{"compound": "Cs3CdCl5", "space_group": "I4/mcm", "method": "r²SCAN+rVV10", "phonon contribution to the Helmholtz free energy (T = 50 K) [meV atom⁻¹]": 17, "phonon contribution to the Helmholtz free energy (T = 100 K) [meV atom⁻¹]": 7, "phonon contribution to the Helmholtz free energy (T = 200 K) [meV atom⁻¹]": -26, "phonon contribution to the Helmholtz free energy (T = 298 K) [meV atom⁻¹]": -71, "phonon contribution to the Helmholtz free energy (T = 600 K) [meV atom⁻¹]": -253, "phonon contribution to the Helmholtz free energy (T = 1000 K) [meV atom⁻¹]": -554}